DFT results

We ran DFT-r2SCAN on MgZr$_{2}$Ir$_{2}$ [Immm, No. 71] and found that its stiffness matrix element C$_{44}$ is 19.7 GPa, its stiffness matrix element C$_{55}$ is 29.4 GPa and its stiffness matrix element C$_{66}$ is 50.3 GPa.
When TaNiGa [F-43m, No. 216] is calculated with DFT-r2SCAN, the stiffness matrix element C$_{11}$ is 306 GPa, the stiffness matrix element C$_{12}$ is 121 GPa and the stiffness matrix element C$_{44}$ is 108 GPa.